First-principles data

| crystal | symmetry | method | result |
|---|---|---|---|
| AlIn<sub>3</sub>P<sub>2</sub>Sb<sub>2</sub> | Pmm2, no. 25 | r²SCAN+SOC | cell volume 229.4 Å³; number of atoms in the cell 8; volume per atom 28.68 Å³ |
| PdTeSe | P2<sub>1</sub>/m, no. 11 | PBEsol | volume of the conventional unit cell (6 atoms) 129.3 Å³; volume per atom 21.55 Å³ |
| Pt2Si | I4/mmm | PBEsol | unit-cell volume (6 atoms) 92.34 Å³ |
| Zn<sub>2</sub>La<sub>5</sub> | Ibam, no. 72 | r2SCAN | unit cell volume (Z = 4) 848.1 Å³ |
| CrCo | Pmma | MEAM (force field) | unit-cell volume (Z = 2) 45.38 Å³ |
| Sn<sub>2</sub>Ge<sub>3</sub>Te<sub>5</sub> | C2/m, no. 12 | vdW-DF | conventional cell volume (20 atoms) 642.3 Å³ |
| Al<sub>3</sub>Zn<sub>5</sub>Cu<sub>2</sub>Ni<sub>8</sub>Ta<sub>2</sub> | R3m, no. 160 | PBEsol | cell volume (hexagonal axes, Z = 3) 739.8 Å³ |
| ZnCaSi | I4<sub>1</sub>md, no. 109 | LDA | unit cell volume (Z = 4) 239.2 Å³ |